{"formula": "Al3GaGeSb2Te", "sg": "#8", "xc": "MACE-MPA-0 (machine-learned potential)", "cell volume V (Z = 2) [Å³]": 457.5}
{"formula": "Ti11Pt3B12C4", "sg": "P-3m1", "xc": "r2SCAN", "unit-cell volume [Å³]": 298.5, "number of formula units Z": 1, "volume per atom [Å³]": 9.950}
{"formula": "SrTa2H6", "sg": "#9", "xc": "r2SCAN", "conventional cell volume (36 atoms) [Å³]": 357.5}
{"formula": "Ti2SiSn", "sg": "Pmmm", "xc": "PET-OMat-S (machine-learned potential)", "volume of the conventional unit cell [Å³]": 69.27, "number of formula units Z": 1}
{"formula": "Zn2CrO4", "sg": "#15", "xc": "r2SCAN", "unit-cell volume [Å³]": 396.8, "number of formula units Z": 4}
{"formula": "Ti12CO3N2", "sg": "Cmm2", "xc": "HSE06", "unit cell volume [Å³]": 437.8, "number of formula units Z": 2, "volume per atom [Å³]": 12.16}
{"formula": "SrGa2P2", "sg": "#194", "xc": "r2SCAN", "unit cell volume [Å³]": 223.6, "number of atoms in the cell": 10}
{"formula": "HfZr3CN3", "sg": "R3m", "xc": "PBEsol", "conventional cell volume (hexagonal axes, Z = 3) [Å³]": 286.6, "volume per atom [Å³]": 11.94}
{"formula": "GeIn2Te4", "sg": "I-4m2", "xc": "r2SCAN", "cell volume [Å³]": 428.8, "number of atoms in the cell": 14}
{"formula": "CaGe2", "sg": "#164", "xc": "r2SCAN+D3(BJ)", "cell volume V (Z = 1) [Å³]": 67.95, "volume per atom [Å³]": 22.65}
{"formula": "Ca2Ir2InSn3", "sg": "#8", "xc": "PET-OMat-S (machine-learned potential)", "unit-cell volume (16 atoms) [Å³]": 365.8}
{"formula": "ZnSi3", "sg": "#187", "xc": "PBEsol", "unit cell volume [Å³]": 57.33, "number of formula units Z": 1}
{"formula": "Al5Bi2AsSe3", "sg": "Pmm2", "xc": "PBEsol+D3(BJ)", "volume of the unit cell [Å³]": 292.2, "number of formula units Z": 1}
{"formula": "zinc-blende HgSe", "xc": "Stillinger-Weber (force field)", "unit cell volume (8 atoms) [Å³]": 225.2, "volume per atom [Å³]": 28.15}
{"formula": "Ge4S2SeTe", "sg": "C2/m", "xc": "LC-ωPBE", "cell volume V [Å³]": 364.0, "number of formula units Z": 2}
{"formula": "Sn2ScNbO6", "sg": "#123", "xc": "SevenNet-0 (machine-learned potential)", "volume of the unit cell [Å³]": 137.7, "number of formula units Z": 1, "volume per atom [Å³]": 13.77}
{"formula": "Mn3N", "sg": "#182", "xc": "rMS-RPBEl", "remark": "not the ground state", "conventional cell volume (8 atoms) [Å³]": 90.53, "volume per atom [Å³]": 11.32}
{"formula": "Li2GaAlSi2", "sg": "P-4m2", "xc": "r2SCAN", "cell volume V [Å³]": 102.2, "number of atoms in the cell": 6}
{"formula": "Cd2Hg2ZnSe5", "sg": "#119", "xc": "r2SCAN", "cell volume [Å³]": 557.8, "number of formula units Z": 2}
{"formula": "InB3N4", "sg": "#38", "xc": "PBEsol", "cell volume V (Z = 2) [Å³]": 153.9}
{"formula": "ZrTiSn2S2Se6", "sg": "#8", "xc": "r2SCAN+D3(BJ)", "unit cell volume [Å³]": 584.4, "number of atoms in the cell": 24}
{"formula": "CsAg2Sc3Te6", "sg": "C2/m", "xc": "HSEsol", "unit cell volume (24 atoms) [Å³]": 733.4, "volume per atom [Å³]": 30.56}
{"formula": "YZnNiGe2", "sg": "#119", "xc": "r2SCAN", "volume of the unit cell [Å³]": 167.6, "number of formula units Z": 2}
{"formula": "LaYIrI", "sg": "#164", "xc": "r2SCAN+rVV10", "volume of the unit cell (Z = 2) [Å³]": 237.2}